We ran r2SCAN+SOC on orthorhombic intermetallic Ti$_2$MoAl (space group Ama2) and found that its unit-cell volume is 255.7 Å³, its number of formula units Z is 4 and its volume per atom is 15.98 Å³.

We ran PBE on PbCdSeTe (space group R3m) and found that its unit-cell volume (hexagonal axes) is 351.1 Å³ and its number of formula units Z is 3.

We ran PBEsol on tetragonal calcium manganese cobalt oxide (Ca$_2$MnCoO$_6$) (space group P4/mmm) and found that its cell volume V (Z = 1) is 102.0 Å³ and its volume per atom is 10.20 Å³.

We ran HSE06 on monoclinic Sr$_5$GeP$_2$ (space group C2/c) and found that its cell volume is 1029 Å³ and its number of atoms in the cell is 32.

When PbSi4CGe4 (space group R3m) is calculated with PBE+rVV10L, the unit cell volume (hexagonal axes) is 632.6 Å³, the number of atoms in the cell is 30 and the volume per atom is 21.09 Å³.

We ran r2SCAN+U on NiCoO3 (space group P-1) and found that its cell volume V (10 atoms) is 91.40 Å³ and its volume per atom is 9.140 Å³.

We ran HSE06 on LiNbO3-type ZnGeO$_3$ (space group R3c) and found that its unit cell volume (hexagonal axes, 30 atoms) is 284.8 Å³.

We ran RPBE on tetragonal titanium niobium nitride (TiNbN$_2$) (space group P4/mmm) and found that its volume of the conventional unit cell (4 atoms) is 41.83 Å³.